monoclinic FeLi4O6Zn in C2 by DFT-HSE06 → calculated band gap 1.12 eV